DFT results

Crystal  Symmetry  Theory  Perceptual lightness L*  a* value  CIELAB b*  CIELAB chroma C*
CaPb2As2  R-3m, no. 166  r2SCAN+rVV10  72  0.00  -5  5
PbSe2  I4/mcm, no. 140  r2SCAN+rVV10  69  -1  -2  2